DFT results

At the PBEsol+DMFT level, VTe2 (R3m) shows a largest long-lived d-shell local moment in the paramagnetic state of 0.776 μ_B, a largest unscreened (instantaneous) d-shell local moment of 2.019 μ_B and a quasiparticle mass renormalisation of 1.777.